1. MgYIr4 (space group No. 216): PBEsol ν (Hill average) 0.352, aggregate compressional wave velocity VP 4.630 km/s, transverse wave speed cT in a polycrystalline solid 2.211 km/s, Debye temperature from elastic wave velocities 288.6 K
2. K2ScSbTe4 (space group No. 10): HSE06 (remark: doubtful) me* 0.21 m₀
3. Cs2CdPH (space group No. 11): r²SCAN+rVV10 formation energy relative to the convex hull 32 meV/atom, E_coh 2.14 eV atom⁻¹, density 4.27 g/cc
4. HgCd2S3 (space group Cc), Cu on Cd's site: r²SCAN+rVV10, against HSE06's band edges acceptor ionisation energy (EA − EV) 0.94 eV, depth of the deepest CTL from the closest band edge 0.58 eV, defect luminescence band maximum 0.39 eV, classical carrier capture barrier ΔEb 0.20 eV
5. CuAs2O6 (space group No. 12): r2SCAN copper phonon band centre 175 cm^-1, arsenic phonon band centre 317 cm^-1, oxygen phonon band centre 521 cm^-1
6. LaRu4Sb12 (space group No. 204), (211) facet, outermost layer Sb, subsurface LaRu (out of LaRu2) and Sb and, on the other side, outermost layer Ru (out of LaRu2), subsurface Sb: r2SCAN γ_avg 1.16 J/m^2, mean tensile surface stress τ (in-plane average) 0.3 N/m
7. SrSnOTe (space group No. 62): r²SCAN with spin–orbit coupling undoped Seebeck coefficient at 600 K in the density-of-states scattering model 644 μV/K, undoped Seebeck coefficient at 900 K in the density-of-states scattering model 474 μV/K
8. Ag5Li3 (space group No. 123), +1% (110) biaxial strain: r²SCAN+D3(BJ) electronic density of states near the Fermi level (within about 0.2 eV) 0.316 states/eV per atom, ΔE vs. the undeformed cell 0.431 meV/atom, mean in-plane stress (negative in compression) 0.347 GPa